{"formula": "Ni3TeO6", "sg": "R3", "xc": "r²SCAN+U", "unit cell volume (hexagonal axes) [Å³]": 312.9, "number of atoms in the cell": 30}
{"formula": "L12 Fe3Pt", "sg": "Pm-3m, #221", "xc": "GGA-PBEsol", "unit cell volume (4 atoms) [Å³]": 49.54}
{"formula": "LiSrP", "sg": "P4/nmm, #129", "xc": "PET-OMat-S (machine-learned potential)", "unit cell volume [Å³]": 131.0, "number of atoms in the cell": 6}
{"formula": "Ca2LaYGa4Si4", "sg": "C2/m, #12", "xc": "HSE06 hybrid DFT", "conventional cell volume (24 atoms) [Å³]": 518.8}
{"formula": "Fe5Si", "sg": "P-3m1, #164", "xc": "PET-OMat-S (machine-learned potential)", "conventional cell volume [Å³]": 66.83, "number of formula units Z": 1}
{"formula": "Al3P2As", "sg": "P3m1", "xc": "GGA-PBEsol", "volume of the unit cell [Å³]": 127.5, "number of atoms in the cell": 6}
{"formula": "LiV2ZnO6", "sg": "R3, #146", "xc": "PBE+U", "volume of the unit cell (hexagonal axes) [Å³]": 308.7, "number of formula units Z": 3}
{"formula": "UFeGa5", "sg": "P4/mmm, #123", "xc": "r2SCAN meta-GGA", "unit-cell volume [Å³]": 123.4, "number of formula units Z": 1}
{"formula": "2H-silicon", "xc": "GFN1-xTB (tight binding)", "conventional cell volume [Å³]": 88.11, "number of atoms in the cell": 4}
{"formula": "Al3P2Sb", "sg": "Cm, #8", "xc": "r2SCAN meta-GGA", "unit cell volume [Å³]": 557.7, "number of atoms in the cell": 24}
{"formula": "Ca4P2I", "sg": "R-3m, #166", "xc": "r²SCAN+rVV10", "volume of the unit cell (hexagonal axes) [Å³]": 668.9, "number of atoms in the cell": 21}
{"formula": "Ti2RuNi2Si5", "sg": "P4mm", "xc": "SevenNet-l3i5 (machine-learned potential)", "conventional cell volume [Å³]": 130.6, "number of formula units Z": 1, "volume per atom [Å³]": 13.06}
{"formula": "InAl2P2As", "sg": "P3m1", "xc": "GGA-PBE", "unit cell volume [Å³]": 141.0, "number of atoms in the cell": 6, "volume per atom [Å³]": 23.51}
{"formula": "BaNiO2", "sg": "Cmcm, #63", "xc": "HSE06 hybrid DFT", "unit cell volume (16 atoms) [Å³]": 251.7}
{"formula": "GaP (gallium(III) phosphide)", "xc": "PET-MAD-S 1.6 (machine-learned potential)", "unit-cell volume [Å³]": 161.8, "number of atoms in the cell": 8, "volume per atom [Å³]": 20.22}
{"formula": "nickeline (nickel arsenide)", "xc": "r2SCAN meta-GGA", "volume of the unit cell [Å³]": 56.34, "number of atoms in the cell": 4}
{"formula": "YUO4", "sg": "Fddd", "xc": "r2SCAN meta-GGA", "conventional cell volume [Å³]": 617.8, "number of atoms in the cell": 48}
{"formula": "Sr7Ga4HfTa4O24", "sg": "P1, #1", "xc": "r2SCAN meta-GGA", "cell volume V (40 atoms) [Å³]": 501.2}
{"formula": "Cd2Hg2ZnTe5", "sg": "R3m, #160", "xc": "GGA-PBEsol", "conventional cell volume (hexagonal axes, 30 atoms) [Å³]": 991.0, "volume per atom [Å³]": 33.03}
{"formula": "InTe (indium monotelluride)", "sg": "C2/m, #12", "xc": "PET-OMAD-S+D3(BJ) (machine-learned potential)", "volume of the unit cell (8 atoms) [Å³]": 263.2}
{"formula": "Nb2Mo4IrPt", "sg": "Pm, #6", "xc": "GGA-PBEsol", "unit cell volume (8 atoms) [Å³]": 125.6}
{"formula": "OsSbTe", "sg": "P21/c", "xc": "r2SCAN meta-GGA", "unit cell volume (12 atoms) [Å³]": 269.8}
{"formula": "Ti3Mo2Rh", "sg": "P4/mmm, #123", "xc": "HSE06 hybrid DFT", "unit-cell volume [Å³]": 90.94, "number of atoms in the cell": 6, "volume per atom [Å³]": 15.16}
{"formula": "KHI2", "sg": "R-3m, #166", "xc": "HSE06 hybrid DFT", "volume of the conventional unit cell (hexagonal axes, Z = 3) [Å³]": 565.9, "volume per atom [Å³]": 47.15}
{"formula": "Sb2Te3 (antimony(III) telluride)", "sg": "C2/m, #12", "xc": "DFT-LDA", "unit cell volume (10 atoms) [Å³]": 309.3, "volume per atom [Å³]": 30.93}
{"formula": "Li9Zn2", "sg": "C2/m, #12", "xc": "r2SCAN meta-GGA", "unit cell volume (22 atoms) [Å³]": 383.0}
{"formula": "CsCr2P2", "sg": "I4/mmm, #139", "xc": "r2SCAN meta-GGA", "volume of the unit cell [Å³]": 238.4, "number of atoms in the cell": 10}
{"formula": "Na2MnSnI6", "sg": "R3, #146", "xc": "MACE-MPA-0 (machine-learned potential)", "unit cell volume (hexagonal axes, 30 atoms) [Å³]": 1153}
{"formula": "Rh2Be2Zn", "sg": "P4/mbm, #127", "xc": "r2SCAN meta-GGA", "unit cell volume [Å³]": 110.5, "number of atoms in the cell": 10}
{"formula": "Ta3W2C5", "sg": "Immm, #71", "xc": "GGA-PBE", "volume of the unit cell (Z = 2) [Å³]": 218.1, "volume per atom [Å³]": 10.91}
{"formula": "NiAu", "sg": "Pm-3m, #221", "xc": "MACE-MPA-0 (machine-learned potential)", "cell volume V [Å³]": 28.96, "number of atoms in the cell": 2}
{"formula": "Zr5Te4", "sg": "I4/m", "xc": "r2SCAN meta-GGA", "cell volume [Å³]": 457.9, "number of formula units Z": 2, "volume per atom [Å³]": 25.44}